First-principles data

Crystal; Symmetry; Method; Molar heat capacity at constant volume at 50 K [J/(mol K)]; Molar heat capacity at constant volume at 100 K [J/(mol K)]; Molar heat capacity at constant volume at 200 K [J/(mol K)]; Molar heat capacity at constant volume at 298 K [J/(mol K)]; Molar heat capacity at constant volume at 600 K [J/(mol K)]; Molar heat capacity at constant volume at 1000 K [J/(mol K)]
hexagonal Sn3Ba; P63/mmc, #194; DFT-r2SCAN; 64.4; 88.4; 96.8; 98.4; 99.6; 99.6
hexagonal InAuY; P-62m, #189; DFT-r2SCAN; 36.6; 60.6; 70.8; 72.9; 74.4; 74.7
monoclinic MgSnP2O8; C2/m, #12; DFT-r2SCAN; 19; 68; 145; 192; 258; 282
orthorhombic BiMgCa2Sb; Cmc21, #36; r2SCAN+rVV10; 50.0; 89.0; 113.0; 119.0; 123.5; 124.0